{"compound": "TlTe (thallium monotelluride)", "space_group": "Fm-3m", "method": "G0W0@r²SCAN", "inelastic mean free path of electrons at 5 eV by G0W0 [nm]": 2.6}